Computed values

Crystal & Space group & Functional & Result \\
\hline
rhombohedral CsF$_{6}$Pt & No. 166 & DFT-r2SCAN & cell volume (hexagonal axes, Z = 3) 446.4 Å³ \\
orthorhombic CoMn$_{3}$P$_{3}$ & No. 62 & r2SCAN+rVV10 & cell volume 359.8 Å³; number of atoms in the cell 28 \\
cubic Cs$_{2}$H$_{6}$IrK & No. 225 & DFT (LDA) & cell volume (40 atoms) 634.7 Å³ \\
orthorhombic GeSSeSn & No. 31 & DFT (LDA) & cell volume (8 atoms) 179.2 Å³ \\
rhombohedral AlBiGaO$_{6}$Sc & No. 146 & SevenNet-l3i5 (machine-learned potential) & cell volume (hexagonal axes) 335.5 Å³; number of formula units Z 3; volume per atom 11.18 Å³ \\
orthorhombic Nb$_{12}$SbSn$_{3}$ & No. 47 & DFT-r2SCAN & cell volume 297.4 Å³; number of atoms in the cell 16 \\
WRu2Ag & Fm-3m & PET-MAD-S 1.6 (machine-learned potential) & cell volume 235.0 Å³; number of atoms in the cell 16 \\
Al2BiSb2 & Pmn21 & DFT-r2SCAN & cell volume (60 atoms) 1884 Å³ \\